{"formula": "Tl2Pt2O7", "sg": "Fd-3m", "case": "holes", "xc": "HSE06+SOC", "highest power factor over relaxation time (300 K) [×10¹⁰ W/(m K² s)]": 4.4, "highest power factor over relaxation time (600 K) [×10¹⁰ W/(m K² s)]": 12, "highest power factor over relaxation time (900 K) [×10¹⁰ W/(m K² s)]": 21}
{"formula": "alpha-ZnP2", "sg": "P43212", "case": "Zn vacancy, in the growth that favours it most", "xc": "r2SCAN with HSE06 band edges", "remark": "further charges may be stable", "formation energy with Fermi level at valence band top (charge +2) [eV]": 3.26, "formation energy with Fermi level at valence band top (charge -1) [eV]": 3.14, "formation energy with Fermi level at valence band top (charge -2) [eV]": 4.17}
{"formula": "Hf₂CuSi₂", "sg": "C2/m", "xc": "r²SCAN", "interband ε2 (3 eV)": 15, "interband ε2 (5 eV)": 11}
{"formula": "LaMoN3", "sg": "Ama2", "xc": "BEEF-vdW", "volume [Å³/atom]": 16.5}
{"formula": "KScBr₄", "sg": "C2/c", "xc": "r2SCAN+rVV10", "electron effective mass [m_e]": 9.30}
{"formula": "Sc3ZnIn2", "sg": "P4/mmm", "xc": "r²SCAN", "electrons per atom (filled shells, Sc 3d)": 2.0, "band centre from the Fermi level (filled shells, Sc 3d) [eV]": -1.60, "electrons per atom (filled shells, Zn 3d)": 9.9, "band centre from the Fermi level (filled shells, Zn 3d) [eV]": -7.40, "electrons per atom (filled shells, In 5s)": 1.2, "band centre from the Fermi level (filled shells, In 5s) [eV]": -6.03}
{"formula": "MgZrCuZn", "sg": "F4̄3m", "xc": "r²SCAN", "absorption of a small sphere in water (400 to 700 nm) [μm²/μm³]": 20, "absorption of a small sphere in water (700 to 1350 nm) [μm²/μm³]": 5.6}
{"formula": "Rb3Ca2F7", "sg": "I4/mmm", "xc": "HSE", "calculated band gap [eV]": 8.21}